DFT results

- ScTi5N3 [Imma, #74]: DFT (r2SCAN) modulus of rigidity 113 GPa, tensile modulus 280 GPa
- LiRu2O6 [P42/mnm]: DFT (r2SCAN) modulus of rigidity 59 GPa, tensile modulus 158 GPa